We ran DFT (r2SCAN) on Ca₃PdSn₃Ge₂ [P6̄2m, #189] and found that its volume is 23.7 Å³ per atom.
We ran DFT (PBEsol) on In₆AlP₆Sb [R3m, #160] and found that its volume is 25.8 Å³ per atom.
We ran MACE-MPA-0 (machine-learned potential) on NiCo₆In [P4/mmm, #123] and found that its volume is 12.1 Å³ per atom.
We ran BEEF-vdW on C₁₃H₁₇Br₂N₅O₂Pt [P1̄, #2] (remark: doubtful) and found that its mean electron effective mass is 4.69 electron masses.
We ran HSE06 + spin-orbit coupling on free holes in Cd₇ZnTe₈ [F4̄3m, #216] and found that its Seebeck coefficient at 600 K (doping 1e+18 per cm³) is 562 μV/K, its Seebeck coefficient at 600 K (doping 1e+19 per cm³) is 365 μV/K, its Seebeck coefficient at 600 K (doping 1e+20 per cm³) is 180 μV/K and its Seebeck coefficient at 600 K (doping 1e+21 per cm³) is 54 μV/K.
When W(110) bonded to V-terminated V₃Si(111) is calculated with r2SCAN+rVV10, the work of separation is 4.93 J/m², the work of adhesion (at most twice the metal's surface energy) is 4.93 J/m², the contact angle is 75 degrees and the spacing is 1.91 Å.
When holes in Ba2Si [Pnma] is calculated with HSE06 + spin-orbit coupling, the Seebeck coefficient at 300 K (doping 1e+18 per cm³) is 418 μV/K, the Seebeck coefficient at 300 K (doping 1e+19 per cm³) is 227 μV/K, the Seebeck coefficient at 300 K (doping 1e+20 per cm³) is 81 μV/K and the Seebeck coefficient at 300 K (doping 1e+21 per cm³) is 52 μV/K.
We ran r2SCAN+U on CaMg₁₄NiO₁₆ [Pmmm, #47] and found that its energy above hull is 37 meV/atom and its density is 3.75 g/cm³.
We ran hybrid DFT (HSE06) on ZrZnNi₄ [F4̄3m, #216] (at 2.5 GPa) and found that its lowest optical phonon at the zone centre (negative if imaginary) is 86.72 cm⁻¹.
When VAu₇ [Fm3̄m, #225] is calculated with PET-OMat-S (machine-learned potential), the lowest optical phonon at the zone centre (negative if imaginary) is 43.78 cm⁻¹.
We ran DFT (r2SCAN) on the (112̄0) facet of Ti₄SnC₂P [P6̄m2, #187] (6.3 Å film) and found that its work function is 3.74 eV.
We ran r2SCAN + spin-orbit coupling on holes in Cs2GeSe4 [C2/m] and found that its highest power factor over relaxation time (300 K) is 8.9 ×10¹⁰ W/(m K² s), its highest power factor over relaxation time (600 K) is 16 ×10¹⁰ W/(m K² s) and its highest power factor over relaxation time (900 K) is 18 ×10¹⁰ W/(m K² s).
We ran DFT (PBEsol) on Cd₂Hg₂SeTe₃ [R3m, #160] and found that its shear modulus (Hill average) is 14.02 GPa, its Young's modulus (Hill average) is 37.98 GPa, its elastic constant C11 is 66.65 GPa, its elastic constant C12 is 34.54 GPa, its elastic constant C13 is 29.90 GPa and its elastic constant C33 is 70.26 GPa.
We ran r2SCAN+rVV10 shifted to the HSE06 gap on BiAlCl₆ [P2₁/c, #14] and found that its onset of direct absorption at 1 per μm is 5.04 eV, its theoretical onset above band gap is 0.16 eV, its onset of direct absorption at 10 per μm is 5.12 eV, its direct absorption at 589 nm is 0.00 per μm and its efficiency of an ideal solar cell 0.5 μm thick by direct absorption is 0.0 %.
We ran rVV10 on dehydroxylated pyrophyllite (Al₂Si₄O₁₁) [P1̄, #2] (+0.75% biaxial strain in the (001) plane) and found that its lowest optical phonon at the zone centre (negative if imaginary) is 89.76 cm⁻¹.
When NbRuGe [P6̄m2, #187] is calculated with WC, the formation energy is -0.42 eV per atom.